Simulation summary

Pnma GdScO3(110) on Pcca BiGaO3(010) was studied in r2SCAN+rVV10, where its work of separation W_sep equals 1.43 J m-2, its minimum distance across the interface d_min equals 2.11 angstrom and its interfacial dipole shift equals 1.29 eV. a crystalline Zr3HfC4 gate electrode on Al2O3, with 7 O/nm² at the interface was studied in r2SCAN with HSE06 band edges (remark: a learned potential made the glass; doubtful), where its p-type Schottky barrier equals 4.363 eV. LiTl3F4 [Pmn21, #31] was studied in r2SCAN, where its hole effective mass along [001] equals 1.2 m_0, its hole effective mass along [010] equals 3.9 m_0 and its m_h* along a equals 5.6 m_0. Within r2SCAN, MnNi4Ga [C2/m, #12] is found to have an atomic volume of 11.4 Å³ per atom. MgCdTe2 [Pm] was studied in r2SCAN and r2SCAN+rVV10 (remark: signs depend on the cell's orientation), where its linear EO (Pockels) coefficient r51 equals 0.89 pm/V, its linear EO (Pockels) coefficient r13 equals 0.79 pm/V, its linear EO (Pockels) coefficient r53 equals -0.15 pm/V and its linear EO (Pockels) coefficient r31 equals 0.07 pm/V. Within r2SCAN, indium orthoniobate [C2/m, #12] is found to have a ΔE_hull of 45 meV/atom, an E_coh of 5.83 eV/atom and a theoretical density of 5.26 g/cm3. Hf2NbSe6 [C2/m] was studied in r2SCAN+rVV10, where its atomic volume equals 24.7 Å³ per atom. Within r2SCAN+rVV10, Ba2PdAl [R3m, #160] is found to have an imaginary part of the dielectric constant due to interband transitions at 3 eV of 3.4 and an imaginary part of the dielectric constant due to interband transitions at 5 eV of 2.2.